Compound; Space group; Method; Remark; E_form [eV atom⁻¹]
TiNi2Zn; Fm-3m; r²SCAN; -; -0.41
AuWSe3; C2/m; r²SCAN+rVV10; -; -0.37
SrZr3O4F6; Fm-3m; r²SCAN; -; -4.00
Ag₂Zn₄AlSi; P6̄m2, #187; LDA; doubtful: it includes the strain energy of another functional's geometry; 0.17
K3NiPd2O6; C2/m; r²SCAN+U; -; -1.14
Mg2SnS4; Fd-3m; LAK; -; -1.18
LuScO₃; P6₃cm, #185; r²SCAN; -; -3.81
HfTiCSb; P6̄m2, #187; r²SCAN+D3(BJ)-ATM+SOC; -; -0.84
Y₂PdAg; P4/mmm, #123; MACE-MPA-0 (machine-learned potential); -; -0.62
Pb₃S₂BrCl; Cm, #8; r²SCAN; -; -0.93
In₃S₂; R3̄m, #166; r²SCAN; -; -0.51
TlAuH2F8; P-1; r²SCAN+rVV10; -; -1.58